Rb$_4$KH$_5$ in R$\bar{3}$m by DFT (PBEsol) → unit-cell volume (hexagonal axes) 755.9 Å³, number of formula units Z 3, volume per atom 25.20 Å³
BeZn2Hg2Te5 in Pm by PET-OMAD-S (machine-learned potential) → cell volume V (Z = 2) 586.2 Å³
Y$_3$Ag$_2$Si$_4$ in C2/m by DFT (r2SCAN) → volume of the unit cell (18 atoms) 363.2 Å³
LuRu in Pm$\bar{3}$m by r²SCAN+SOC → unit-cell volume (Z = 1) 36.25 Å³, volume per atom 18.12 Å³
wurtzite SiGe in P63mc by PET-MAD-S 1.6 (machine-learned potential) → cell volume 85.63 Å³, number of formula units Z 2
T′-Nd2CuO4 in I4/mmm by DFT (r2SCAN) → unit cell volume (14 atoms) 191.0 Å³, volume per atom 13.64 Å³
rutile NbO$_2$ by MACE-MPA-0 (machine-learned potential) → unit cell volume (Z = 2) 73.36 Å³, volume per atom 12.23 Å³
TiCrMo in Imma by PET-OMat-S (machine-learned potential) → unit cell volume 181.9 Å³, number of formula units Z 4
Ca$_4$Al$_6$WO$_{16}$ in I$\bar{4}$3m by r²SCAN0 → volume of the unit cell 810.5 Å³, number of formula units Z 2
Ge$_2$As$_2$S$_7$ in Fdd2 by DFT (r2SCAN) → unit cell volume (Z = 8) 3114 Å³
CrIrSbO$_6$ in P4$_2$nm by r²SCAN+U → unit cell volume (18 atoms) 194.0 Å³
LuScMn$_2$Fe$_2$C$_4$ in C2 by SOGGA11 → unit cell volume (20 atoms) 223.4 Å³, volume per atom 11.17 Å³